PbAgTm in P-62m, hexagonal was studied in r2SCAN, where its density of states at the Fermi level equals 0.12 per eV per atom. Within r²SCAN+rVV10, PuBaNaCl6 in P-31c, trigonal is found to have an energy above hull (E_hull) of 73 meV per atom, an energy of cohesion of 4.19 eV atom⁻¹, a calculated density of 3.63 g/cc and a formation enthalpy with spin-orbit coupling of -2.520 eV atom⁻¹. Within r²SCAN+rVV10, GaInZnTe4 in I-4, tetragonal is found to have a second-order elastic constant C11 of 49.5 GPa, a second-order elastic constant C12 of 21.5 GPa, a second-order elastic constant C13 of 27.9 GPa, a second-order elastic constant C33 of 50.6 GPa, a second-order elastic constant C44 of 27.9 GPa and a second-order elastic constant C66 of 23.7 GPa. Within r²SCAN+rVV10, AuLaSb in P3m1, trigonal is found to have an antimony 5s occupation number per atom of 1.6, an occupied Sb 5s band center relative to the Fermi level of -10.02 eV, an antimony 5p occupation number per atom of 3.7 and an occupied Sb 5p band center relative to the Fermi level of -3.25 eV. Within r²SCAN+U, CrAlMnO4 spinel in Imma, orthorhombic is found to have a bulk modulus of 192 GPa. Within r2SCAN, InY4N3 in Cmcm, orthorhombic (remark: the magnetic order is undecided) is found to have a max. atomic moment of 0.07 μ_B, a volume magnetization μ0M of 0.04 T and an absolute value of the spin polarization at EF of 25 %. Within r2SCAN, PdCo9V2 in P4/mmm, tetragonal is found to have an E_f of 0.0 eV atom⁻¹. Within r²SCAN with the coupling to phonons, D022 TaNi3 in I4/mmm is found to have a γ (r2SCAN) of 4.01 mJ/(mol K²). the LaxY1−xScO3 (x = 0.5)/LaGaO3 heterojunction, (001) orientation, at the in-plane lattice constant of La0.5Y0.5ScO3 was studied in a dielectric-dependent hybrid + spin-orbit coupling (remark: this method failed a lab check: barrier for electrons), where its electron barrier from the first layer into the second layer equals -0.847 eV. the ZrNi–4H-SiC(0001) interface was studied in r2SCAN, where its interfacial energy γ equals 1.27 J/m2. Within r2SCAN, Al2Tl3F9 in R-3c, rhombohedral is found to have an electric field gradient (EFG) Vzz at thallium nuclei of 3.61 ×10²¹ V/m², a quadrupole asymmetry parameter for thallium of 0.11, an electric field gradient (EFG) Vzz at aluminum nuclei of 0.95 ×10²¹ V/m², a quadrupole asymmetry parameter for aluminum of 0.00, an abs(CQ) for Al of 3.37 MHz and a highest-frequency Al NQR line of 1.01 MHz. Within HSE06, the S–Bi complex (S_Ge–Bi_Ge) in Ge-I (remark: a level of Bi_Ge–S_Ge(0) may be missing) is found to have a metastable ε(+1/0) − Ev of 0.70 eV, a metastable Ec − ε(+1/0) of 0.05 eV, a metastable ε(0/−1) − Ev of 0.68 eV and a metastable Ec − ε(0/−1) of 0.06 eV. Within r2SCAN, AgLaAsF in P4/nmm, tetragonal is found to have an E_f of -2.1 eV atom⁻¹. Within r2SCAN, a GaAu2MgSr(001) slab in I-4m2, tetragonal (a half layer of Sr termination above Au) is found to have a displacement of surface strontium atoms away from the middle of the slab of -0.31 Å. Within r2SCAN, GaSc3B4 in Pmmm, orthorhombic is found to have a free-carrier plasma energy without interband screening of 4.03 eV, a smallest principal value of unscreened ħω_p of 3.39 eV, an energy of the lowest plasmon mode of 18.64 eV, a solar absorptance at zero transmittance of 50 %, a light transmittance τv of a 10 nm layer of 36 % and a hyperbolic bandwidth of 0.00 eV. Within r²SCAN and r²SCAN+rVV10, AlInSb2 in R3m, rhombohedral (remark: signs depend on the cell's orientation) is found to have an ionic contribution to the electro-optic coefficient r33 of 0.82 pm/V, an ionic contribution to the electro-optic coefficient r22 of -0.61 pm/V, an ionic contribution to the electro-optic coefficient r51 of -0.31 pm/V and an ionic contribution to the electro-optic coefficient r13 of -0.58 pm/V. Zn2BaO3 in Immm, orthorhombic was studied in PBEsol, with the gap widened to HSE06's, where its optical dielectric constant ε∞ with the gap opened to match HSE06 equals 4.2 and its static permittivity εs (HSE06-corrected band gap) equals 29.5. Cs2SrSe2O6 in R-3m, rhombohedral was studied in r2SCAN, where its conduction-band effective mass equals 2.00 mₑ. α-YC2 was studied in r2SCAN, where its linear strain along a (%) per 1% increase in volume equals 0.40 and its Δc/c (%) per 1% ΔV/V equals 0.20. F on O's site next to a vacancy of Sn in alpha-SnO in P4/nmm was studied in HSE06, where its binding energy of the complex for F_O^{•} + V_Sn′′ → (F_O-V_Sn)′ (energy cost of separating the pair) equals 0.85 eV. Within r2SCAN, Ba2HCl2F in P4/nmm is found to have an average QTAIM atomic volume of Ba of 25.3 Å^3, an average QTAIM atomic volume of H of 12.2 Å^3, an average QTAIM atomic volume of Cl of 31.6 Å^3 and an average QTAIM atomic volume of F of 14.2 Å^3. N-type carriers in cobaltite (CoAsS) was studied in r²SCAN + spin-orbit coupling (remark: The undoped crystal's own electrons and holes change the coefficient by 10 μV/K or more up to 10¹⁹ per cm³ at 900 K, and the second set's often at heavier doping and lower temperature too. Those values hang on the gap, and on giving electrons and holes the same relaxation time. r2SCAN usually makes a gap too narrow. HSE06 gives these bands a gap of 1.73 eV), where its Seebeck coefficient (1e+18 cm⁻³ doping, 300 K) equals -703 μV/K, its Seebeck coefficient (1e+19 cm⁻³ doping, 300 K) equals -505 μV/K, its Seebeck coefficient (1e+20 cm⁻³ doping, 300 K) equals -310 μV/K and its Seebeck coefficient (1e+21 cm⁻³ doping, 300 K) equals -136 μV/K. Within r2SCAN, PtZn2Ga in P63/mmc is found to have a N(EF) including spin-orbit coupling of 0.20 per eV per atom. Within PBEsol, a substitutional As impurity at the Se site in AgYBaS2Se in Cmcm, orthorhombic (1 out of 6) (remark: doubtful) is found to have a net spin magnetic moment per cell of 0.259 μ_B and a highest spin moment of any atom of 0.070 μ_B. Within revTPSS, Ga2InAsSb2 in P3m1, trigonal is found to have a near-Fermi-level density of states (DOS, window half-width ≈ 0.4 eV) of 0.083 states/eV per atom. Within DD-r²SCANH, Li2SrS2 in P-3m1 (on the lattice of Li2SrSe2) is found to have a theoretical direct band gap of 5.248 eV. Within PBEsol, GaRu2Cr in Fm-3m, cubic (with the lattice vectors of CrMn2Ga) is found to have a near-Fermi-level density of states (DOS, window half-width ≈ 0.2 eV) of 0.728 states/eV per atom, an average electron speed at the Fermi level of 2.264 10⁵ m/s, a spin polarisation in the vicinity of the Fermi level of 79.87 % and a highest spin moment of any atom of 1.102 μ_B. C13H14Cl2SiZr in P-1 was studied in HSE06, where its theoretical energy band gap equals 3.7 eV. Within r²SCAN + spin-orbit coupling, GaCoFeTi in F-43m, cubic (remark: The undoped crystal's own electrons and holes change the coefficient by 10 μV/K or more up to 10¹⁹ per cm³ at 300 K, up to 10²⁰ at 600 K and up to 10²⁰ at 900 K, and the second set's often at heavier doping and lower temperature too. Those values hang on the gap, and on giving electrons and holes the same relaxation time. HSE06 gives these bands a gap of 1.01 eV) is found to have an intrinsic electrical conductivity divided by the relaxation time at room temperature of 1.7 ×10¹⁸ per Ω m s, an intrinsic electrical conductivity divided by the relaxation time at 600 K of 8.4 ×10¹⁸ per Ω m s and an intrinsic electrical conductivity divided by the relaxation time at 900 K of 17 ×10¹⁸ per Ω m s. GaY2CaO in P4/mmm, tetragonal was studied in r2SCAN, where its ε″ (interband, 0.5 eV) equals 1.3, its ε″ (interband, 0.75 eV) equals 0.80, its ε″ (interband, 1 eV) equals 8.4, its ε″ (interband, 1.25 eV) equals 24, its ε″ (interband, 1.5 eV) equals 25 and its ε″ (interband, 2 eV) equals 21. Within r2SCAN, Sc4PdCu2In in R-3m is found to have an average net Bader charge per Sc atom of 1.50 e, an average net Bader charge per Pd atom of -2.08 e, an average net Bader charge per Cu atom of -1.27 e and an average net Bader charge per In atom of -1.36 e. HfUN2 in R-3m, rhombohedral was studied in r2SCAN, where its plasma energy ħω_p equals 4.24 eV, its Fermi velocity vF (rms) equals 5.31 ×10⁵ m/s, its ρ0 × λ equals 15.7 ×10⁻¹⁶ Ω m², its smallest intraband plasma frequency equals 4.03 eV, its maximum plasma frequency equals 4.62 eV and its ρλ along the most favorable axis equals 13.5 ×10⁻¹⁶ Ω m².